Simulation summary

PbBiK (Imma) / DFT-PBEsol / volume of the conventional unit cell (Z = 4): 418.3 Å³
ZnLi2Se2 (P3m1) / r2SCAN+rVV10 / volume of the conventional unit cell: 93.90 Å³ / number of atoms in the cell: 5
1T-TiS2 (P-3m1) / GFN1-xTB (tight binding) (remark: doubtful: it relaxed to a cell whose proportions differ from the given one's by over 8%) / volume of the conventional unit cell: 51.96 Å³ / number of formula units Z: 1
Cu2PdY3Mg3 (P-62m) / SevenNet-0 (machine-learned potential) / volume of the conventional unit cell (9 atoms): 193.9 Å³
Pd3TeSe5 (R3) / r2SCAN-L / volume of the conventional unit cell (hexagonal axes): 583.7 Å³ / number of atoms in the cell: 27 / volume per atom: 21.62 Å³
MnAuF6 (R-3) / MACE-MPA-0 (machine-learned potential) (remark: doubtful: it relaxed to a cell whose proportions differ from the given one's by over 8%) / volume of the conventional unit cell (hexagonal axes): 385.8 Å³ / number of formula units Z: 3 / volume per atom: 16.08 Å³
CaCu3PdZn2 (Fmm2) / DFT-r2SCAN / volume of the conventional unit cell (28 atoms): 423.8 Å³ / volume per atom: 15.13 Å³
Ti4O7 (P-1) / revPBE / volume of the conventional unit cell (Z = 2): 241.1 Å³
Li3Ge (Fm-3m) / DFT-PBEsol / volume of the conventional unit cell (16 atoms): 233.6 Å³ / volume per atom: 14.60 Å³
IrLa (Cmcm) / vdW-DF-cx / volume of the conventional unit cell (8 atoms): 186.5 Å³
MgTeO4 (P21/c) / r2SCAN+rVV10 / volume of the conventional unit cell: 132.6 Å³ / number of formula units Z: 2
CaMg4La5 (P4/mmm) / PET-OMat-S (machine-learned potential) / volume of the conventional unit cell: 330.0 Å³ / number of atoms in the cell: 10 / volume per atom: 33.00 Å³